Crystal & Space group & Functional & Result \\
\hline
CsNaMg2As2 & P4mm & LDA & cell volume (6 atoms) 163.1 Å³ \\
rhombohedral BTO & - & PBEsol & cell volume (hexagonal axes, Z = 3) 191.9 Å³ \\
Sr8Ca7CuO16 & Fmmm & r2SCAN0 & cell volume 1957 Å³; number of atoms in the cell 128; volume per atom 15.29 Å³ \\
lutetium mercury selenide Lu2HgSe4 & Fd-3m & r2SCAN+rVV10 & cell volume 1530 Å³; number of atoms in the cell 56; volume per atom 27.32 Å³ \\
ordered PbTe0.5Se0.5 & P4/mmm & GFN1-xTB (tight binding) & cell volume (4 atoms) 112.9 Å³ \\
Mn2BiAs & Pnma & r2SCAN & cell volume 334.4 Å³; number of atoms in the cell 16 \\
HfSb2 & P4/nmm & r2SCAN & cell volume (Z = 2) 145.3 Å³ \\
WRh3 intermetallic & I4/mmm & HSE06 & cell volume 222.1 Å³; number of atoms in the cell 16 \\
Ca(BrO3)2·H2O & P21/c & r2SCAN0 & cell volume 610.6 Å³; number of atoms in the cell 48 \\
Magnéli phase V8O15 & - & r2SCAN+U & cell volume 462.3 Å³; number of formula units Z 2 \\
lanthanum aluminum niobium oxide LaAl2NbO7 & Cmcm & MACE-MPA-0 (machine-learned potential) & cell volume (44 atoms) 543.3 Å³; volume per atom 12.35 Å³ \\
barium rhodium palladium antimonide BaRhPdSb2 & P4/nmm & r2SCAN & cell volume 237.8 Å³; number of atoms in the cell 10 \\
cesium sodium rhodium fluoride Cs2NaRhF6 & Fm-3m & optB88-vdW & cell volume (Z = 4) 668.4 Å³ \\
cobalt chromium oxide CoCrO3 & R-3 & r2SCAN+U & cell volume (hexagonal axes, Z = 6) 273.3 Å³; volume per atom 9.110 Å³ \\
Sn3S4Se2 & P3m1 & rev-vdW-DF2 & cell volume (9 atoms) 216.9 Å³ \\
Ba2GeSe2S2 & P21/m & r2SCAN+rVV10 & cell volume 403.1 Å³; number of atoms in the cell 14 \\